| Crystal | Symmetry | System | Theory | Density of electronic states g(E) within roughly 0.2 eV on either side of the Fermi level [states/eV per atom] | Largest on-site spin moment [μB] |
|---|---|---|---|---|---|
| (110)-oriented cubic MnCoPtAl surface | F$\bar{4}$3m | 4.2 Å thick film | GAM | 1.107 | 4.025 |